Compound  Space group  Method  Result
NiBaTeO6  P312, trigonal  r²SCAN+U  unit-cell volume 129.0 Å³; number of formula units Z 1
NbRu2Al  Fm-3m  DFT-PBE  unit-cell volume 238.0 Å³; number of formula units Z 4
K2Se2  P-62m  r²SCAN+rVV10  unit-cell volume 406.0 Å³; number of formula units Z 3
ZnCa2Si  Fm-3m, cubic  DFT-r2SCAN  unit-cell volume (Z = 4) 376.3 Å³; volume per atom 23.52 Å³
Ti2ZrB2  I4/mmm, tetragonal  DFT-r2SCAN  unit-cell volume (Z = 2) 128.8 Å³
Ti4MgN5  C2/m, monoclinic  DFT-r2SCAN  unit-cell volume 190.4 Å³; number of atoms in the cell 20
zinc-blende AlN  -  PET-MAD-S 1.6 (machine-learned potential)  unit-cell volume 83.48 Å³; number of formula units Z 4
GaCuNiMn  F-43m, cubic  DFT-r2SCAN  unit-cell volume 197.9 Å³; number of atoms in the cell 16; volume per atom 12.37 Å³
L12 Ni3Ge  -  MACE-MPA-0 (machine-learned potential)  unit-cell volume (Z = 1) 45.74 Å³
Al3Tl5Se8  P-42m, tetragonal  r²SCAN+rVV10  unit-cell volume 425.0 Å³; number of atoms in the cell 16
β-CrPO4  Cmcm, orthorhombic  r²SCAN+U  unit-cell volume 247.7 Å³; number of formula units Z 4
GaNaTeO5  C2/c, monoclinic  r²SCANh  unit-cell volume (Z = 4) 393.0 Å³